At the r2SCAN+U level, GaNiLa2O6 (P21/c) shows a magnitude of the Ni quadrupole coupling constant of 15.2 MHz, a highest nuclear quadrupole resonance frequency of nickel of 7.62 MHz, a zz component of the Ga electric-field-gradient tensor in its principal axis system of -5.92 ×10²¹ V/m², a quadrupole asymmetry parameter for gallium of 0.13, a magnitude of the Ga quadrupole coupling constant of 24.5 MHz and a highest nuclear quadrupole resonance frequency of gallium of 12.3 MHz.

According to r2SCAN+U, GaCoSr2O5 (Cc) has a max. atomic moment of 2.84 Bohr magnetons and a saturation magnetisation μ_0M_s of 0.00 T.